Calculated properties

We ran r2SCAN+rVV10 on CaAu2SnS4 (I222) and found that its ΔE_f is -0.75 eV per atom.
We ran r2SCAN+rVV10 on TlFeTe2 (Fdd2) and found that its ΔE_f is -0.18 eV per atom.
When Sn3GeC10 (R3m) is calculated with PET-MAD-S 1.6 (machine-learned potential), the ΔE_f is 1.29 eV per atom.
When Sc3As2Te (P63/mmc) is calculated with r2SCAN, the ΔE_f is -1.59 eV per atom.